[r2SCAN] ordered LaTe0.5S0.5 (P63/mmc, no. 194) (remark: doubtful): phonon-limited resistivity at 300 K = 47 μΩ cm